Computed values

Pd5MnAs (P4/mmm), neutral manganese self-interstitial (Mn_i), 28-atom supercell, referenced to the pure elements
functional: AM05
remark: doubtful: it includes the strain energy of another functional's geometry
formation energy: 0.29 eV

A15 SnTa3, neutral tantalum-site vacancy (V_Ta), tantalum chemical potential at its upper limit
functional: r2SCAN
formation energy: 2.24 eV

Ru3CoCa2B4 (P-4m2), neutral boron-site vacancy (V_B), 2g site at (0, 0.5, 0.94), under B-rich conditions
functional: r2SCAN
formation energy: 2.26 eV

Bi3Ru3O11 (Pn-3), neutral O vacancy, O-rich
functional: r2SCAN
formation energy: 2.19 eV

CoRhZr4 (I422), neutral interstitial hydrogen atom (H_i), 24-atom supercell, referenced to the pure elements
functional: SOGGA
remark: doubtful: it includes the strain energy of another functional's geometry
formation energy: -0.92 eV

AlInAsSb (P3m1), neutral antisite indium on the arsenic sublattice (In_As), 36-atom supercell, referenced to the pure elements
functional: optB88-vdW
remark: doubtful: it includes the strain energy of another functional's geometry
formation energy: 2.33 eV

V (Pm-3n), neutral vanadium vacancy (v_V) (12-fold site), 32-atom supercell, referenced to the pure elements
functional: PET-OMAD-S (machine-learned potential)
formation energy: 2.05 eV

HfSTe (P21/m), neutral sulfur self-interstitial (S_i), 24-atom supercell, referenced to the pure elements
functional: HSE06+D3(BJ)
remark: doubtful: it includes the strain energy of another functional's geometry
formation energy: 0.50 eV

CaBaSb (P4/nmm), neutral antimony-site vacancy (V_Sb), 24-atom supercell, referenced to the pure elements
functional: AM05
remark: doubtful: it includes the strain energy of another functional's geometry
formation energy: 3.24 eV

Al4PtSi (P4/mmm), neutral silicon-site vacancy (V_Si), 24-atom supercell, referenced to the pure elements
functional: r2SCAN+rVV10
remark: doubtful: it includes the strain energy of another functional's geometry
formation energy: 1.10 eV